{"formula": "ordered ZnS0.5Se0.5", "sg": "No. 26", "xc": "DFT (PBEsol)", "unit-cell volume [Å³]": 166.3, "number of atoms in the cell": 8, "volume per atom [Å³]": 20.79}
{"formula": "FeNi2Ir", "sg": "Pmmn", "xc": "r2SCAN meta-GGA", "unit-cell volume (8 atoms) [Å³]": 95.68}
{"formula": "CsRbAuI", "sg": "No. 160", "xc": "r²SCAN+rVV10", "conventional cell volume (hexagonal axes) [Å³]": 567.0, "number of atoms in the cell": 12}
{"formula": "Au2CdHfSe2Te2", "sg": "No. 42", "xc": "DFT (PBEsol)", "unit-cell volume [Å³]": 924.5, "number of formula units Z": 4, "volume per atom [Å³]": 28.89}
{"formula": "ordered Zr0.5Ti0.5Se2", "sg": "No. 12", "xc": "rev-vdW-DF2", "unit cell volume (12 atoms) [Å³]": 284.9, "volume per atom [Å³]": 23.74}
{"formula": "W4Ru3Al", "sg": "Pmmm", "xc": "r2SCAN meta-GGA", "unit cell volume [Å³]": 120.0, "number of formula units Z": 1}
{"formula": "Cs4TaV2PN8", "sg": "No. 122", "xc": "r²SCAN+rVV10", "unit cell volume [Å³]": 1126, "number of formula units Z": 4}
{"formula": "MoNbS4", "sg": "No. 187", "xc": "PBE+D3(BJ)", "unit cell volume [Å³]": 107.9, "number of atoms in the cell": 6}